Simulation summary

## cubic BAs [F-43m], Be on B's site next to a vacancy of As
DFT-HSE06 results
remark: Be_B–v_As can rearrange into a lower defect; v_As(0) can rearrange into a lower defect
association energy for E$_F$ at midgap (energy cost of separating the pair): 1.39 eV
association energy for neutral pair from neutral constituents (energy cost of separating the pair): 2.30 eV

## quartz (silicon(IV) oxide) [P3$_2$21], (F$_\text{O}$ + V$_\text{Si}$) complex
DFT-HSE06 results
remark: F_O–v_Si(-3) may not be converged; the host may rearrange around v_Si(-2)
association energy for F$_\text{O}$[-1] + V$_\text{Si}$[-2] ⇌ (F$_\text{O}$-V$_\text{Si}$)[-3] (energy cost of separating the pair): 6.05 eV

## magnesium monoxide, (Al$_\text{Mg}$ + Ti$_\text{Mg}$) complex
DFT-HSE06 results
association energy for Al$_\text{Mg}$[+1] + Ti$_\text{Mg}$[+2] ⇌ (Al$_\text{Mg}$-Ti$_\text{Mg}$)[+3] (energy cost of separating the pair): -0.82 eV
association energy for Al$_\text{Mg}$[+1] + Ti$_\text{Mg}$[+1] ⇌ (Al$_\text{Mg}$-Ti$_\text{Mg}$)[+2] (energy cost of separating the pair): -0.39 eV
association energy for Al$_\text{Mg}$[+1] + Ti$_\text{Mg}$[0] ⇌ (Al$_\text{Mg}$-Ti$_\text{Mg}$)[+1] (energy cost of separating the pair): 0.01 eV
association energy for Al$_\text{Mg}$[+1] + Ti$_\text{Mg}$[0] + e⁻ ⇌ (Al$_\text{Mg}$-Ti$_\text{Mg}$)[0] (energy cost of separating the pair): 0.15 eV

## monoclinic HfO2 [P21/c], In on Hf's site next to Mg on Hf's site
DFT-HSE06 results
remark: the host may rearrange around In_Hf–Mg_Hf(+2); the host may rearrange around In_Hf(+1); the host may rearrange around Mg_Hf(+2)
association energy for Fermi level at the host's own trapped hole's level (energy cost of separating the pair): 0.64 eV

## ordered Hf$_{0.5}$Zr$_{0.5}$O$_2$ [Pc], (La$_\text{Hf}$ + Y$_\text{Zr}$) complex, ordered alloy structure
PBE0 results
remark: the host may rearrange around La_Hf–Y_Zr(+1); the host may rearrange around La_Hf(+1)
association energy for La$_\text{Hf}$[+1] + Y$_\text{Zr}$[0] ⇌ (La$_\text{Hf}$-Y$_\text{Zr}$)[+1] (energy cost of separating the pair): 0.71 eV

## HfSiO4 [I41/amd], Ti on Hf's site next to a vacancy of Hf
DFT-r2SCAN results
association energy for Ti$_\text{Hf}$[0] + V$_\text{Hf}$[0] ⇌ (Ti$_\text{Hf}$-V$_\text{Hf}$)[0] (energy cost of separating the pair): 0.62 eV
association energy for Ti$_\text{Hf}$[0] + V$_\text{Hf}$[-2] ⇌ (Ti$_\text{Hf}$-V$_\text{Hf}$)[-2] (energy cost of separating the pair): 0.56 eV

## germanium, (As$_\text{Ge}$ + P$_\text{Ge}$) complex
DFT-HSE06 results
association energy for As$_\text{Ge}$[+1] + P$_\text{Ge}$[+1] ⇌ (As$_\text{Ge}$-P$_\text{Ge}$)[+2] (energy cost of separating the pair): -0.61 eV
association energy for As$_\text{Ge}$[+1] + P$_\text{Ge}$[+1] + e⁻ ⇌ (As$_\text{Ge}$-P$_\text{Ge}$)[+1] (energy cost of separating the pair): -0.11 eV
association energy for As$_\text{Ge}$[+1] + P$_\text{Ge}$[+1] + 2 e⁻ ⇌ (As$_\text{Ge}$-P$_\text{Ge}$)[0] (energy cost of separating the pair): 0.29 eV

## wurtzite ZnO [P63mc], Ag on Zn's site next to Al on Zn's site
DFT-HSE06 results
association energy for E$_F$ at the VBM (energy cost of separating the pair): -0.08 eV
association energy for E$_F$ at midgap (energy cost of separating the pair): 0.61 eV
association energy for E$_F$ at the CBM (energy cost of separating the pair): 0.61 eV
association energy for neutral pair from neutral constituents (energy cost of separating the pair): 2.01 eV

## m-zirconium(IV) oxide, (C$_\text{O}$ + La$_\text{Zr}$) complex
DFT-r2SCAN results
remark: the host may rearrange around C_O(+4)
association energy for C$_\text{O}$[+4] + La$_\text{Zr}$[-1] ⇌ (C$_\text{O}$-La$_\text{Zr}$)[+3] (energy cost of separating the pair): 1.38 eV

## 4H-carborundum, (B$_\text{C}$ + V$_\text{Si}$) complex
DFT-HSE06 results
remark: B_C–v_Si can rearrange into a lower defect; v_Si can rearrange into a lower defect
association energy for E$_F$ at the VBM (energy cost of separating the pair): 2.57 eV

## gallium mononitride, (B$_\text{Ga}$ + V$_\text{Ga}$) complex
DFT-r2SCAN results
remark: B_Ga–v_Ga can rearrange into a lower defect
association energy for B$_\text{Ga}$[0] + V$_\text{Ga}$[+1] ⇌ (B$_\text{Ga}$-V$_\text{Ga}$)[+1] (energy cost of separating the pair): 0.46 eV
association energy for B$_\text{Ga}$[0] + V$_\text{Ga}$[0] ⇌ (B$_\text{Ga}$-V$_\text{Ga}$)[0] (energy cost of separating the pair): 0.40 eV
association energy for B$_\text{Ga}$[0] + V$_\text{Ga}$[-1] ⇌ (B$_\text{Ga}$-V$_\text{Ga}$)[-1] (energy cost of separating the pair): 0.42 eV
association energy for B$_\text{Ga}$[0] + V$_\text{Ga}$[-2] ⇌ (B$_\text{Ga}$-V$_\text{Ga}$)[-2] (energy cost of separating the pair): 0.43 eV
association energy for B$_\text{Ga}$[0] + V$_\text{Ga}$[-3] ⇌ (B$_\text{Ga}$-V$_\text{Ga}$)[-3] (energy cost of separating the pair): 0.39 eV

## calcium difluoride [Fm-3m], (Y$_\text{Ca}$ + Y$_\text{Ca}$) complex
DFT-HSE06 results
remark: the host may rearrange around Y_Ca–Y_Ca(-2); the host may rearrange around Y_Ca(-1)
association energy for E$_F$ at the CBM (energy cost of separating the pair): 0.45 eV

## indium gallium zinc oxide [P2/m], (Hf$_\text{In}$ + V$_\text{In}$) complex, ordered alloy structure
DFT-HSE06 results
remark: the host may rearrange around Hf_In–v_In(+1); Hf_In–v_In can rearrange into a lower defect; the host may rearrange around v_In(0)
association energy for Hf$_\text{In}$[+1] + V$_\text{In}$[0] ⇌ (Hf$_\text{In}$-V$_\text{In}$)[+1] (energy cost of separating the pair): 0.66 eV

## beta-gallium sesquioxide, (C$_\text{O}$ + Li$_\text{Ga}$) complex
DFT-r2SCAN results
remark: C_O–Li_Ga(-1) has rearranged away from the named sites
association energy for C$_\text{O}$[+1] + Li$_\text{Ga}$[-2] ⇌ (C$_\text{O}$-Li$_\text{Ga}$)[-1] (energy cost of separating the pair): 1.37 eV

## cadmium(II) telluride, (Cl$_\text{Te}$ + In$_\text{Cd}$) complex
DFT-HSE06 results
association energy for E$_F$ at the VBM (energy cost of separating the pair): -0.43 eV
association energy for E$_F$ at midgap (energy cost of separating the pair): -0.43 eV
association energy for E$_F$ at the CBM (energy cost of separating the pair): 0.63 eV
association energy for neutral pair from neutral constituents (energy cost of separating the pair): 0.63 eV